Calculated properties

Calculations on In2Ga2S3Se (Pm) with PBEsol yield a unit cell volume (8 atoms) of 174.6 Å³.
Calculations on VCo (P4/nmm) with PBEsol yield a volume of the unit cell of 45.98 Å³ and a number of atoms in the cell of 4.
Calculations on MnFe3Rh4 (R-3m) with r2SCAN yield a unit-cell volume (hexagonal axes) of 326.9 Å³ and a number of formula units Z of 3.
With SevenNet-0 (machine-learned potential), we obtain for ZrCoGe (P4/nmm) a cell volume of 95.18 Å³ and a number of atoms in the cell of 6.
Calculations on BaBi2Sb (P4/mmm) with r2SCAN yield a unit cell volume (4 atoms) of 132.4 Å³.
With HSE06+D3, we obtain for Cu2ZnSiSe3S (Cm) a cell volume of 315.5 Å³, a number of atoms in the cell of 16 and a volume per atom of 19.72 Å³.
Calculations on Cu2ZrSe2Te (Imm2) with r²SCAN+rVV10 yield a conventional cell volume (12 atoms) of 292.3 Å³.
With r2SCAN, we obtain for ErAsTe (Pnma) a cell volume V (Z = 4) of 297.0 Å³.
Calculations on NbWB (P21/m) with PET-MAD-S 1.6 (machine-learned potential) yield a unit cell volume (6 atoms) of 77.63 Å³ and a volume per atom of 12.94 Å³.
With r²SCAN+U, we obtain for In2PuO6 (P42/mnm) a conventional cell volume (18 atoms) of 241.7 Å³.
Calculations on Sn3Se4Te2 (P-3m1) with rev-vdW-DF2 (remark: doubtful: it relaxed to a cell whose proportions differ from the given one's by over 8%) yield a unit cell volume (Z = 1) of 257.8 Å³.
With r2SCAN, we obtain for PdCu7 (Fm-3m) a conventional cell volume (32 atoms) of 382.7 Å³.
Calculations on MgAc2O4 (I4/mmm) with r2SCAN yield a cell volume of 205.5 Å³, a number of atoms in the cell of 14 and a volume per atom of 14.68 Å³.
With PBE, we obtain for Ti2Ni2GeSi (Pmn21) a cell volume of 163.7 Å³, a number of formula units Z of 2 and a volume per atom of 13.64 Å³.
With r²SCAN+rVV10, we obtain for CdIn3AsSe4 (C2221) a conventional cell volume of 1024 Å³ and a number of formula units Z of 4.
Calculations on AcIn4 (Imma) with r²SCAN+rVV10 yield a unit cell volume of 557.2 Å³ and a number of atoms in the cell of 20.